Simulation summary

At the r2SCAN level, ZnMgSeS in #156 shows a frequency of the most intense IR-active phonon of 349 cm-1, a maximum IR mode intensity of 479 km/mol, an IR intensity summed over all modes of 1149 km/mol and a frequency of the highest polar LO mode of 389 cm-1.
According to PBEsol, InIrZrMg in #216 has a bulk modulus B of 142 GPa.